First-principles data

GGA-PBEsol run on HgNb3S6 in P-6m2 finished: cell volume V (10 atoms) = 190.9 Å³
GGA-PBEsol run on AuCrO2 in C2/m finished: cell volume V (Z = 2) = 92.66 Å³
SCAN run on 3C-SiC in F-43m finished: cell volume V (8 atoms) = 82.44 Å³, volume per atom = 10.31 Å³
GGA-PBE run on LiAl2B2 in R-3m finished: cell volume V (hexagonal axes) = 732.0 Å³, number of formula units Z = 12
GGA-PBEsol run on SrAu2Cu in R-3m finished: cell volume V (hexagonal axes, 12 atoms) = 264.8 Å³
GGA-PBEsol run on HfPtSi2 in Pmn2_1 finished: cell volume V (Z = 2) = 121.7 Å³
r²SCAN run on CaTh(AsO4)2 in I-4 finished: cell volume V = 298.6 Å³, number of formula units Z = 2
GGA-PBE run on Pb3SSe2 in Immm finished: cell volume V (12 atoms) = 348.8 Å³
r2SCAN+U run on PbCdNiO4 in Imma finished: cell volume V (Z = 4) = 371.8 Å³
LDA run on Pt3Ga7 in Im-3m finished: cell volume V = 658.3 Å³, number of atoms in the cell = 40
MACE-MPA-0 (machine-learned potential) run on ZrS in P4/nmm finished: cell volume V (Z = 2) = 72.47 Å³
PW91 run on rock-salt PbSe in Fm-3m finished: cell volume V (8 atoms) = 238.4 Å³